Simulation summary

r2SCAN meta-GGA gives MgZnZrO4 [Imma] (temperature: 300 K) a median phonon mean free path for heat conduction of 75 nm, a median group speed of heat-conducting phonon modes of 3.6 km s⁻¹ and a median heat-carrier lifetime of 19 ps.

r2SCAN+U predicts that In3CrO6 [R-3] (at 300 K) has a median phonon mean free path for heat conduction of 160 nm, a median group speed of heat-conducting phonon modes of 3.2 km s⁻¹ and a median heat-carrier lifetime of 38 ps.

r2SCAN meta-GGA predicts that chalcopyrite zinc silicon diphosphide (temperature: 600 K) has a median phonon mean free path for heat conduction of 220 nm, a median group speed of heat-conducting phonon modes of 3.6 km s⁻¹ and a median heat-carrier lifetime of 50 ps.

r2SCAN meta-GGA gives La2InGaO6 [P2_1/c] (temperature: 300 K) a median phonon mean free path for heat conduction of 38 nm, a median group speed of heat-conducting phonon modes of 2.9 km s⁻¹ and a median heat-carrier lifetime of 14 ps.

r2SCAN meta-GGA gives Na4UO5 [I4/m] (temperature: 300 K) a median phonon mean free path for heat conduction of 30 nm, a median group speed of heat-conducting phonon modes of 2.8 km s⁻¹ and a median heat-carrier lifetime of 11 ps.

r2SCAN+U predicts that Ca6Ni5O15 [P2_1] (temperature: 300 K) has a median phonon mean free path for heat conduction of 20 nm, a median group speed of heat-conducting phonon modes of 3.4 km s⁻¹ and a median heat-carrier lifetime of 5.7 ps.

r2SCAN meta-GGA gives α-lithium metaaluminate [R-3m] (temperature: 300 K) a median phonon mean free path for heat conduction of 16 nm, a median group speed of heat-conducting phonon modes of 5.8 km s⁻¹ and a median heat-carrier lifetime of 2.8 ps.

r2SCAN meta-GGA predicts that X1-neodymium oxyorthosilicate (temperature: 600 K) has a median phonon mean free path for heat conduction of 14 nm, a median group speed of heat-conducting phonon modes of 3.0 km s⁻¹ and a median heat-carrier lifetime of 3.7 ps.

r2SCAN meta-GGA predicts that LaTiSbO6 [P312] (at 300 K) has a median phonon mean free path for heat conduction of 15 nm, a median group speed of heat-conducting phonon modes of 2.8 km s⁻¹ and a median heat-carrier lifetime of 6.0 ps.

r2SCAN meta-GGA predicts that Tb2CuGe4O12 [P-1] (at 300 K) has a median phonon mean free path for heat conduction of 34 nm, a median group speed of heat-conducting phonon modes of 2.6 km s⁻¹ and a median heat-carrier lifetime of 11 ps.

r2SCAN meta-GGA predicts that Ba4Ta2WO12 [R3m] (temperature: 600 K) has a median phonon mean free path for heat conduction of 7.1 nm, a median group speed of heat-conducting phonon modes of 2.5 km s⁻¹ and a median heat-carrier lifetime of 2.9 ps.

r2SCAN meta-GGA predicts that atacamite dicopper chloride trihydroxide (temperature: 300 K) has a median phonon mean free path for heat conduction of 29 nm, a median group speed of heat-conducting phonon modes of 2.7 km s⁻¹ and a median heat-carrier lifetime of 8.2 ps.

r2SCAN+rVV10 gives GePS [Pnna] (at 300 K) a median phonon mean free path for heat conduction of 70 nm, a median group speed of heat-conducting phonon modes of 2.6 km s⁻¹ and a median heat-carrier lifetime of 24 ps.

r2SCAN meta-GGA gives ZrSnO4 [C2/c] (temperature: 300 K) a median phonon mean free path for heat conduction of 26 nm, a median group speed of heat-conducting phonon modes of 3.5 km s⁻¹ and a median heat-carrier lifetime of 7.2 ps.

r2SCAN meta-GGA gives Au7P10I [P-31m] (at 600 K) a median phonon mean free path for heat conduction of 7.8 nm, a median group speed of heat-conducting phonon modes of 1.7 km s⁻¹ and a median heat-carrier lifetime of 5.0 ps.

r2SCAN meta-GGA predicts that cubic spinel zinc indate (temperature: 600 K) has a median phonon mean free path for heat conduction of 55 nm, a median group speed of heat-conducting phonon modes of 2.9 km s⁻¹ and a median heat-carrier lifetime of 17 ps.

r2SCAN+U predicts that W(PO4)F [C2/c] (temperature: 600 K) has a median phonon mean free path for heat conduction of 5.2 nm, a median group speed of heat-conducting phonon modes of 2.4 km s⁻¹ and a median heat-carrier lifetime of 2.4 ps.

r2SCAN+rVV10 gives SrSnSe3 [Pnma] (temperature: 300 K) a median phonon mean free path for heat conduction of 11 nm, a median group speed of heat-conducting phonon modes of 1.9 km s⁻¹ and a median heat-carrier lifetime of 5.9 ps.

r2SCAN meta-GGA predicts that TaNiGa [F-43m] (temperature: 300 K) has a median phonon mean free path for heat conduction of 160 nm, a median group speed of heat-conducting phonon modes of 2.9 km s⁻¹ and a median heat-carrier lifetime of 51 ps.

r2SCAN meta-GGA predicts that AgCrTeO6 [Cc] (temperature: 300 K) has a median phonon mean free path for heat conduction of 30 nm, a median group speed of heat-conducting phonon modes of 2.7 km s⁻¹ and a median heat-carrier lifetime of 11 ps.

r2SCAN meta-GGA predicts that LaY2TaO7 [Cmcm] (temperature: 300 K) has a median phonon mean free path for heat conduction of 27 nm, a median group speed of heat-conducting phonon modes of 3.1 km s⁻¹ and a median heat-carrier lifetime of 6.5 ps.

r2SCAN meta-GGA predicts that In2SnO5 [Cmcm] (temperature: 600 K) has a median phonon mean free path for heat conduction of 24 nm, a median group speed of heat-conducting phonon modes of 3.0 km s⁻¹ and a median heat-carrier lifetime of 6.3 ps.

r2SCAN meta-GGA gives Y(CN2)F [P2_1/m] (temperature: 600 K) a median phonon mean free path for heat conduction of 10 nm, a median group speed of heat-conducting phonon modes of 3.3 km s⁻¹ and a median heat-carrier lifetime of 2.8 ps.

r2SCAN+rVV10 predicts that 2H-WSe2 [P63/mmc] (at 600 K) has a median phonon mean free path for heat conduction of 68 nm, a median group speed of heat-conducting phonon modes of 2.6 km s⁻¹ and a median heat-carrier lifetime of 23 ps.